Ti2CS [P63/mmc] / PET-OMat-S (machine-learned potential) / unit cell volume (8 atoms): 100.0 Å³ / volume per atom: 12.51 Å³
tetragonal VRhPtZn [I-4m2] / DFT-r2SCAN / volume of the unit cell: 110.5 Å³ / number of formula units Z: 2
monoclinic Li₃MnPdO₆ [C2] / DFT-r2SCAN / unit cell volume (Z = 2): 207.9 Å³
rhombohedral BaCaPdCd [R3m] / MACE-MPA-0 (machine-learned potential) / unit-cell volume (hexagonal axes, 12 atoms): 392.0 Å³
In6B [C2/m] / DFT-r2SCAN / unit cell volume (140 atoms): 3352 Å³ / volume per atom: 23.94 Å³
tetragonal tungsten silicide [I4/mmm] / DFT-PBE / unit cell volume: 82.26 Å³ / number of atoms in the cell: 6
monoclinic potassium metatantalate [C2/c] / DFT-r2SCAN / unit-cell volume: 642.9 Å³ / number of formula units Z: 8 / volume per atom: 16.07 Å³
beta-GaSe [P63/mmc] / PBE+D3(BJ) / volume of the unit cell (8 atoms): 196.4 Å³ / volume per atom: 24.55 Å³
trigonal NaCd₂Bi₂ [P-3m1] / DFT-r2SCAN / unit cell volume (Z = 1): 154.9 Å³ / volume per atom: 30.99 Å³
CrNbVO6 [P42nm] / r2SCAN+U / volume of the conventional unit cell (18 atoms): 188.8 Å³
Tl2LiAgThO4 [Cm] / PBEsol0+SOC / volume of the conventional unit cell: 339.0 Å³ / number of formula units Z: 2
triclinic TlReTcO₈ [P-1] / r2SCAN+rVV10 / cell volume V (Z = 2): 361.9 Å³
Mg2Zn3S2Se3 [Imm2] / DFT-PBEsol / unit-cell volume: 448.4 Å³ / number of formula units Z: 2 / volume per atom: 22.42 Å³
orthorhombic TaNb₃N₄ [Pmm2] / DFT-PBE / unit cell volume: 87.53 Å³ / number of atoms in the cell: 8 / volume per atom: 10.94 Å³
cubic perovskite strontium cobaltate [Pm-3m] / PET-OMat-S (machine-learned potential) / conventional cell volume: 57.60 Å³ / number of atoms in the cell: 5
tetragonal HfTaAg [P4/nmm] / TM / volume of the unit cell: 111.0 Å³ / number of formula units Z: 2 / volume per atom: 18.50 Å³
monoclinic La₄SnPbO₁₀ [P2/m] / DFT-r2SCAN / unit cell volume: 222.5 Å³ / number of atoms in the cell: 16
orthorhombic Sn₂SiGeO₈ [Pmmm] / PET-OMAD-S (machine-learned potential) / unit-cell volume: 125.8 Å³ / number of formula units Z: 1 / volume per atom: 10.49 Å³
orthorhombic HgAs₂ [Fmmm] / DFT-PBEsol (remark: doubtful: two programs disagree under PBEsol) / cell volume V (Z = 4): 262.3 Å³
tetragonal PtNi₃Al₄ [P4/mmm] / DFT-PBEsol / unit cell volume (8 atoms): 99.12 Å³ / volume per atom: 12.39 Å³
monoclinic Sr₂Co₂O₅ [Pm] / r2SCAN+U / unit cell volume: 476.6 Å³ / number of atoms in the cell: 36
trigonal SrAg₂O₂ [P-3m1] / SCAN / cell volume V: 79.19 Å³ / number of formula units Z: 1
trigonal yttrium oxyselenide [P-3m1] / DFT-r2SCAN / volume of the unit cell (Z = 1): 86.55 Å³
CuAlI4 [I-4] / DFT-PBEsol / unit-cell volume: 427.1 Å³ / number of formula units Z: 2
ZnGeH6 [R-3] / WC / volume of the conventional unit cell (hexagonal axes, 24 atoms): 251.1 Å³ / volume per atom: 10.46 Å³
monoclinic Hf₂Sn₂Se₃S₅ [Cm] / rVV10 / conventional cell volume: 593.3 Å³ / number of formula units Z: 2
hexagonal Y₅B₂ [P-6m2] / DFT-r2SCAN / cell volume V (Z = 1): 165.8 Å³
Al4PAs2Sb [I-4] / DFT-r2SCAN / unit cell volume (16 atoms): 380.0 Å³
tetragonal La₃Si₂ [P4/mbm] / SevenNet-0 (machine-learned potential) / unit cell volume: 280.1 Å³ / number of atoms in the cell: 10
orthorhombic HgZn₄Te₅ [Imm2] / Stillinger-Weber (force field) / cell volume V (20 atoms): 587.4 Å³
hexagonal Be₂Zr [P6/mmm] / MS-B86bl / unit cell volume: 41.19 Å³ / number of formula units Z: 1
tetragonal PdPtAgZn [I4/mmm] / DFT-r2SCAN / unit cell volume: 241.1 Å³ / number of atoms in the cell: 16